[r2SCAN+rVV10] Ca2I3Cl [C2/m]: electron mass within layers = 0.67 m_e, electron density of states mass = 1.2 m_e, effective density of conduction states at 300 K = 3.3e+19 per cm³, distance to the next conduction band = 0.18 eV, hole mass = 2.3 m_e, hole mass within layers = 2.5 m_e
[r2SCAN+rVV10] CaAuBr4 [P2_1/c]: electron mass within layers = 13 m_e, electron density of states mass = 10 m_e, effective density of conduction states at 300 K = 8.3e+20 per cm³, distance to the next conduction band of its spin = 0.00 eV, hole mass = 4.2 m_e, hole mass within layers = 5.5 m_e
[r2SCAN+rVV10] CaSbS2Br [C2/m]: electron mass within layers = 0.32 m_e, electron density of states mass = 1.4 m_e, effective density of conduction states at 300 K = 4.2e+19 per cm³, distance to the next conduction band = 0.83 eV, hole mass = 2.3 m_e, hole mass within layers = 2.5 m_e
[r2SCAN+rVV10] C20H32Ag2N6O6P2 [P-1]: electron mass within layers = 5.4 m_e, electron density of states mass = 7.1 m_e, effective density of conduction states at 300 K = 4.8e+20 per cm³, distance to the next conduction band = 0.89 eV, hole mass = 2.4 m_e, hole mass within layers = 1.7 m_e
[r2SCAN+rVV10] Sn3(BF4)F5 [P2_1/c]: electron mass within layers = 2.2 m_e, electron density of states mass = 5.1 m_e, effective density of conduction states at 300 K = 2.9e+20 per cm³, distance to the next conduction band = 0.00 eV, hole mass = 5.0 m_e, hole mass within layers = 11 m_e
[r2SCAN+rVV10] YTeCl [Pmmn]: electron mass within layers = 0.95 m_e, electron density of states mass = 2.0 m_e, effective density of conduction states at 300 K = 7.1e+19 per cm³, distance to the next conduction band = 0.00 eV, hole mass = 0.49 m_e, hole mass within layers = 0.33 m_e
[r2SCAN+rVV10] Fe2VS3 [P2_1/m]: electron mass within layers = 5.8 m_e, electron density of states mass = 8.1 m_e, effective density of conduction states at 300 K = 5.8e+20 per cm³, distance to the next conduction band of its spin = 0.04 eV, hole mass = 2.2 m_e, hole mass within layers = 1.8 m_e
[r2SCAN+U+rVV10] Tl2FeCl2F2 [C2/m]: electron mass within layers = 0.40 m_e, electron density of states mass = 0.68 m_e, effective density of conduction states at 300 K = 1.4e+19 per cm³, distance to the next conduction band of its spin = 0.63 eV, hole mass = 27 m_e, hole mass within layers = 18 m_e
[r2SCAN+rVV10] UO2Br [Cmcm]: electron mass within layers = 16 m_e, electron density of states mass = 15 m_e, effective density of conduction states at 300 K = 1.4e+21 per cm³, distance to the next conduction band of its spin = 0.13 eV, hole density of states mass = 24 m_e, effective density of valence states at 300 K = 2.9e+21 per cm³
[r2SCAN+rVV10] CaBiBS4 [C2/m]: electron mass within layers = 0.56 m_e, electron density of states mass = 0.64 m_e, effective density of conduction states at 300 K = 1.3e+19 per cm³, distance to the next conduction band = 0.57 eV, hole mass = 0.70 m_e, hole mass within layers = 0.52 m_e
[r2SCAN+rVV10] Pb2CdS3 [Imm2]: electron mass within layers = 0.33 m_e, electron density of states mass = 0.24 m_e, effective density of conduction states at 300 K = 3e+18 per cm³, distance to the next conduction band = 3.70 eV, hole mass = 0.44 m_e, hole mass within layers = 0.35 m_e
[r2SCAN+rVV10] C16H6O8Pb2 [C2/m]: electron mass within layers = 0.65 m_e, electron density of states mass = 2.2 m_e, effective density of conduction states at 300 K = 8e+19 per cm³, distance to the next conduction band = 0.28 eV, hole mass = 1.4 m_e, hole mass within layers = 0.96 m_e
[r2SCAN+U+rVV10] Mn2PdO6 [C2/m]: electron mass within layers = 1.6 m_e, electron density of states mass = 4.0 m_e, effective density of conduction states at 300 K = 2e+20 per cm³, distance to the next conduction band of its spin = 0.00 eV, hole mass = 4.5 m_e, hole mass within layers = 4.0 m_e
[r2SCAN+rVV10] AgHBr [Fmmm]: electron mass within layers = 0.91 m_e, electron density of states mass = 0.95 m_e, effective density of conduction states at 300 K = 2.3e+19 per cm³, distance to the next conduction band = 2.72 eV, hole mass = 3.0 m_e, hole mass within layers = 2.7 m_e
[r2SCAN+U+rVV10] iron tetrafluoride (FeF4) [P2_1/c]: electron mass within layers = 2.6 m_e, electron density of states mass = 4.8 m_e, effective density of conduction states at 300 K = 2.7e+20 per cm³, distance to the next conduction band of its spin = 0.00 eV, hole mass = 6.8 m_e, hole mass within layers = 4.6 m_e
[r2SCAN+rVV10] Gd3UO4Br4 [Amm2]: electron mass within layers = 32 m_e, electron density of states mass = 15 m_e, effective density of conduction states at 300 K = 1.4e+21 per cm³, distance to the next conduction band of its spin = 0.00 eV, hole mass = 10 m_e, hole mass within layers = 6.7 m_e
[r2SCAN+rVV10] Li(H2SO4)3(HSO4) [P1]: electron mass within layers = 0.60 m_e, electron density of states mass = 0.57 m_e, effective density of conduction states at 300 K = 1.1e+19 per cm³, distance to the next conduction band = 1.56 eV, hole mass = 35 m_e, hole mass within layers = 48 m_e
[r2SCAN+rVV10] PbC10N2H8Br2 [C2/m]: electron mass within layers = 3.5 m_e, electron density of states mass = 3.5 m_e, effective density of conduction states at 300 K = 1.6e+20 per cm³, distance to the next conduction band = 1.18 eV, hole mass = 2.7 m_e, hole mass within layers = 2.2 m_e
[r2SCAN+rVV10] LiGa(BO3)(OH)·H2O [Cc]: electron mass within layers = 0.58 m_e, electron density of states mass = 0.56 m_e, effective density of conduction states at 300 K = 1e+19 per cm³, distance to the next conduction band = 0.97 eV, hole mass = 3.8 m_e, hole mass within layers = 2.5 m_e